Simulation summary

## S1 Se1 Ta1 in P63mc
PBE+D3(BJ) results
unit cell volume: 121.0 Å³
number of formula units Z: 2

## Cd4As5P3 in P2
DFT (PBEsol) results
unit cell volume: 282.2 Å³
number of atoms in the cell: 12
volume per atom: 23.52 Å³